Calculated properties

When a ZrS2 (0001) [P-3m1]/NaMgAs (001) [P4/nmm] stack is calculated with r2SCAN+rVV10 with HSE06 band edges, the band offset VBM(ZrS2) − VBM(NaMgAs) is -1.13 eV and the band offset CBM(ZrS2) − CBM(NaMgAs) is -1.22 eV.